orthorhombic diindium tritelluride (Imm2)
functional: PET-OMATPES (a learned potential that was trained on r2SCAN), at its own relaxed structure and not DFT's
volume of the conventional unit cell: 371.0 Å³
number of formula units Z: 2

triclinic HfWO₄ (P-1)
functional: PET-OMAD-S (machine-learned potential)
unit cell volume: 129.5 Å³
number of formula units Z: 2

Ti2N2Se (P63/mmc)
functional: SCAN
conventional cell volume: 127.8 Å³
number of formula units Z: 2

monoclinic Pb₃Cd₃SeS₂Te₃ (Cm)
functional: PBE
unit cell volume (Z = 2): 677.2 Å³
volume per atom: 28.22 Å³

MgCd2S3 (Cmc21)
functional: HSE06
cell volume V: 588.2 Å³
number of atoms in the cell: 24

cubic ScAlBr₆ (Fm-3m)
functional: PBEsol
unit-cell volume (Z = 4): 1062 Å³
volume per atom: 33.17 Å³

orthorhombic NiAg₄ (Immm)
functional: r2SCAN
volume of the unit cell: 158.6 Å³
number of atoms in the cell: 10

tetragonal Ba₂ZrTiO₆ (P4mm)
functional: rigid-ion Morse (force field)
unit cell volume: 138.5 Å³
number of atoms in the cell: 10

VPdSi (P-62m)
functional: PBE
remark: not the ground state
volume of the unit cell: 128.4 Å³
number of formula units Z: 3

tetragonal CsInO₂ (I-42d)
functional: r2SCAN
unit-cell volume (Z = 4): 336.3 Å³

Ni2PtAl3 (P3m1)
functional: HSE06
unit cell volume (6 atoms): 80.77 Å³

epsilon-InSe (P-6m2)
functional: r2SCAN+D4
conventional cell volume (Z = 4): 238.6 Å³
volume per atom: 29.82 Å³